Computed values

Calculations on RbAg2AuSe2 (Pnnm) with r2SCAN+rVV10 yield a formation energy per atom of -0.44 eV atom⁻¹.

With r2SCAN, we obtain for N16Ni32Si (#139) (NSP calculation) a formation energy per atom of 0.13 eV atom⁻¹.

Calculations on pyrochlore O7Ti2Yb2 with r2SCAN yield a formation energy per atom of -3.44 eV atom⁻¹.

Calculations on Sc2Ir2B (Pmmm) with r2SCAN yield a formation energy per atom of -0.77 eV atom⁻¹.

With PBEsol, we obtain for ThCr2Si2-type Co2Si2Sm a formation energy per atom of -0.86 eV atom⁻¹.

Calculations on the yttrium boride YB6 (#221) with PBE yield a formation energy per atom of -0.41 eV atom⁻¹.

Calculations on the lanthanum palladium silicide LaPdSi (#198) with r2SCAN yield a formation energy per atom of -0.98 eV atom⁻¹.

Calculations on the palladium tungsten selenide Pd15WSe32 (#2) with r2SCAN yield a formation energy per atom of -0.28 eV atom⁻¹.

With RPA@r2SCAN, we obtain for the zirconium platinum germanide ZrPtGe (#216) a formation energy per atom of -1.03 eV atom⁻¹.

With r2SCAN+rVV10, we obtain for the manganese sulfide MnS2 (#12) a formation energy per atom of -0.80 eV atom⁻¹. Experimentally, MnS2 (Pa-3) has a formation enthalpy of -0.7735 eV/atom (298 K).

With r2SCAN, we obtain for the potassium rhodium iridium selenide K3Rh2IrSe6 (#12) a formation energy per atom of -0.84 eV atom⁻¹.

Calculations on the Ta-Ni compound TaNi4 (#87) with rev-vdW-DF2 yield a formation energy per atom of -0.27 eV atom⁻¹.